Q: What does r2SCAN+rVV10 give for zirconium diphosphide(210) [No. 62]?
A: The surface energy σ is 1.37 J/m2.

Task: estimate the DFT (r2SCAN) result for copper hydrogen phosphate(112̄0) [No. 148] (outermost layer O, subsurface PO, O and H).
Answer: surface energy σ 0.70 J/m2

Task: estimate the DFT (r2SCAN) result for the (100) surface of Na2Sr2(SO4)3 [I213].
Answer: surface energy σ 1.13 J/m2

Q: What does SG4 give for Hf₂TaAu(110) [No. 123] (9.5-Å-thick slab) (remark: doubtful: it includes the strain energy of another functional's geometry)?
A: The surface energy σ is 2.05 J/m2.

Task: estimate the PET-OMAD-S (machine-learned potential) result for Li₂MgIn(110) [No. 225] (11.7-Å-thick slab).
Answer: surface energy σ 0.66 J/m2

Q: What does r2SCAN+rVV10 give for the (010) surface of Sr3BiP [Pnma] (ending in half a plane of SrBi over Sr)?
A: The surface energy σ is 0.99 J/m2.

Q: What does vdW-DF3-opt2 give for GaAlBAs₃(100) [No. 44] (5.6-Å-thick slab) (remark: doubtful: it includes the strain energy of another functional's geometry)?
A: The surface energy σ is 0.90 J/m2.

Q: What does DFT (r2SCAN) give for YNiGa(001) [No. 62] (outermost layer Y, subsurface NiGa)?
A: The surface energy σ is 1.67 J/m2.

Task: estimate the DFT (r2SCAN) result for ZrCu₂Al₅(116) [No. 139].
Answer: surface energy σ 1.38 J/m2

Task: estimate the DFT (r2SCAN) result for Hf₂NiAs(100) [No. 11] (non-spin-polarized).
Answer: surface energy σ 1.84 J/m2

Task: estimate the DFT (r2SCAN) result for the (0001) surface of Sm2Co5Ga2 [R-3m] (ending in half a plane of Co over Sm).
Answer: surface energy σ 1.39 J/m2

Q: What does r2SCAN+rVV10 give for SrWN₃(110) [No. 14]?
A: The surface energy σ is 1.07 J/m2.

Q: What does r2SCAN+rVV10 give for disilicon dinitride oxide(010) [No. 36]?
A: The surface energy σ is 2.42 J/m2.

Q: What does HSE03 give for CaMg₅Pt₆(010) [No. 65] (19.1-Å-thick slab) (remark: doubtful: it includes the strain energy of another functional's geometry)?
A: The surface energy σ is 1.49 J/m2.

Task: estimate the DFT (r2SCAN) result for the (110) surface of Mg2PdBi [P4/mmm] (9.3 Å film).
Answer: surface energy σ 0.66 J/m2

Task: estimate the DFT (PBEsol) result for the (001) surface of NbRhAs2 [Pnma] (12.7 Å film).
Answer: surface energy σ 2.13 J/m2